Calculated properties

SbO(AsO4) (C2/c) was studied in r2SCAN+rVV10, where its elastic shear modulus equals 44 GPa and its Young's modulus equals 112 GPa.
copper(II) selenate (C2/c) was studied in r2SCAN, where its elastic shear modulus equals 17.3 GPa, its Young's modulus equals 42.0 GPa, its Poisson ratio equals 0.22, its density ρ equals 4.00 g/cc, its bulk modulus B equals 21.4 GPa and its universal anisotropy equals 6.0.
CaAs2P (P-1) was studied in r2SCAN, where its elastic shear modulus equals 30 GPa and its Young's modulus equals 74 GPa.
L10 MnIr (P4/mmm) was studied in r2SCAN, where its elastic shear modulus equals 151 GPa and its Young's modulus equals 369 GPa.